- magnesium bismuth antimonide Mg6Bi3Sb (Cm): LAK (remark: doubtful: it includes the strain energy of another functional's geometry) energy of mixing from Mg3Sb2 and Mg3Bi2 in the P-3m1 structure 3.170 meV/atom